Simulation summary

| compound | space group | functional | unit cell volume [Å³] | number of formula units Z |
|---|---|---|---|---|
| NaLiS₂ | P-6m2 | r2SCAN | 81.16 | 1 |